{"formula": "rhombohedral Fe1 Hf2 Mn3", "sg": "R-3m", "xc": "PET-OMat-S (machine-learned potential)", "elastic tensor component C44 [GPa]": 62.55, "VRH Poisson's ratio": 0.345, "longitudinal sound velocity v_l (polycrystalline) [km/s]": 4.358, "transverse elastic wave velocity in the polycrystal [km/s]": 2.119, "Debye temperature from elastic constants [K]": 293.7}
{"formula": "rhombohedral Fe2 La1 Si1", "sg": "R-3m", "xc": "HISS", "remark": "doubtful; without LO-TO splitting", "highest phonon wavenumber at q = 0 (without LO–TO splitting) [cm-1]": 326}
{"formula": "orthorhombic B2 Mg5 O10 Ti1", "sg": "Pmc21", "xc": "r²SCAN", "electron effective mass along the a axis [m_0]": 1.6}
{"formula": "monoclinic As1 Ga1 In3 P3", "sg": "Cm", "xc": "PBEsol", "lowest zone-centre optic mode frequency (negative when imaginary) [cm-1]": 47.11}
{"formula": "rhombohedral Al1 Ga2 Mg1 Pd4", "sg": "R-3m", "xc": "r²SCAN", "interband part of Im ε(ω) at a photon energy of 0.5 eV": 48, "interband part of Im ε(ω) at a photon energy of 0.75 eV": 18, "interband part of Im ε(ω) at a photon energy of 1 eV": 6.0, "interband part of Im ε(ω) at a photon energy of 1.25 eV": 2.8, "interband part of Im ε(ω) at a photon energy of 1.5 eV": 1.7, "interband part of Im ε(ω) at a photon energy of 2 eV": 1.9}
{"formula": "La4RuPt2", "sg": "Pbam", "xc": "r²SCAN", "interband part of Im ε(ω) at a photon energy of 3 eV": 12, "interband part of Im ε(ω) at a photon energy of 5 eV": 7.5}
{"formula": "cubic Cl12 Cs4 Ge3 Sn1", "sg": "Im-3m", "case": "119Sn Mössbauer parameters", "xc": "r2SCAN+rVV10", "δ(Sn) relative to CaSnO3 or SnO2 [mm/s]": 4.14, "ΔE_Q(Sn) [mm/s]": 0.00}
{"formula": "BeAl2O4(100) (olivine structure) with a Zn(0001) overlayer", "xc": "r2SCAN+rVV10", "remark": "this method failed a lab check: a work of adhesion's change between two substrates", "work of separation W_sep [J m-2]": 1.15, "interfacial work of adhesion (bounded above by 2γ of the metal) [J m-2]": 1.15, "θ_c [degrees]": 4.95}